Simulation summary

CrSbF6 (R-3) by MVS → magnetic moment 0.4 μB per atom
Sr3Hf2TiO9 (P-3m1), holes by r²SCAN + spin-orbit coupling → maximum PF/τ at 300 K 32 ×10¹⁰ W/(m K² s), maximum PF/τ at 600 K 60 ×10¹⁰ W/(m K² s), maximum PF/τ at 900 K 77 ×10¹⁰ W/(m K² s)
C15H11IO4 (P-1) by r²SCAN+rVV10 → zz component of the I electric-field-gradient tensor in its principal axis system 114 ×10²¹ V/m², electric field gradient asymmetry η at the iodine nucleus 0.14, magnitude of the I quadrupole coupling constant 1891 MHz, highest pure quadrupole resonance frequency of iodine 565 MHz
YInN2 (Pna21) by HSE06 → theoretical bandgap 2.5 eV
La4SeS3 (Cmmm) by r²SCAN+rVV10 → elastic tensor component C11 135 GPa, elastic tensor component C12 23.9 GPa, elastic tensor component C13 90.7 GPa, elastic tensor component C22 203 GPa, elastic tensor component C23 24.6 GPa, elastic tensor component C33 135 GPa
Mg3RuO6 (R-3) by r2SCAN → magnetic moment 0.2 μB per atom
LaYSc2Te6 (P21/c) by r²SCAN+rVV10 → ρ_calc 5.55 g/cm3, E_coh per atom 4.79 eV atom⁻¹
ZrTiRu (Cmcm) by r2SCAN → plasma frequency 3.76 eV, √⟨v_F²⟩ 3.47 ×10⁵ m/s, product of resistivity and mean free path 13.4 ×10⁻¹⁶ Ω m², lowest Drude plasma frequency 2.98 eV, largest principal plasma frequency 4.28 eV, resistivity × MFP along the best axis 10.3 ×10⁻¹⁶ Ω m²
Pt8NiPd (P4/m), +1.6% (001) biaxial strain, out-of-plane dimension fixed by EAM (force field) → lowest zone-centre optic mode frequency (negative when imaginary) 70.34 cm⁻¹
α-WCl6, shear strain of +4.5% between the [1-100] and [11-20] directions by GLLB-SC (remark: doubtful) → m_e* 1.68 m0
monoclinic As2Se3 by r²SCAN + spin-orbit coupling → undoped conductivity σ divided by scattering time τ at 900 K 0.0013 ×10¹⁸ per Ω m s
SrAl12O19 (P63/mmc), neutral aluminum vacancy defect (VAl), Wyckoff 12k, frac. coords. 0.17 0.34 0.11, μ_Al at the Al-rich limit by r2SCAN → unrelaxed E_form 13.45 eV
K2Pa2S5 (Cmce) by r²SCAN+rVV10 → electron effective mass along the c axis 5.1 m0, m_e*[010] 5.6 m0, m_e* along a 31 m0
MnAl2Si (P63/mmc) by r2SCAN → magnetic moment 0.0 μB per atom
SnSb2Te4 (R-3m), holes by r²SCAN + spin-orbit coupling (remark: The undoped crystal's own electrons and holes change the coefficient by 10 μV/K or more up to 10¹⁸ per cm³ at 300 K, up to 10¹⁹ at 600 K and up to 10²⁰ at 900 K, and the second set's often at heavier doping and lower temperature too. Those values hang on the gap, and on giving electrons and holes the same relaxation time. r2SCAN usually makes a gap too narrow. HSE06 gives these bands a gap of 0.12 eV) → Seebeck coefficient (1e+19 cm⁻³ doping, 300 K) 240 μV K⁻¹, Seebeck coefficient (1e+20 cm⁻³ doping, 300 K) 129 μV K⁻¹, Seebeck coefficient (1e+21 cm⁻³ doping, 300 K) 32 μV K⁻¹
LiBrO4·3H2O (P63mc) by r²SCAN and r²SCAN+rVV10 (remark: signs depend on the cell's orientation) → lattice contribution to the linear electro-optic coefficient r33 -1.66 pm/V, lattice contribution to the linear electro-optic coefficient r13 0.84 pm/V, lattice contribution to the linear electro-optic coefficient r51 0.49 pm/V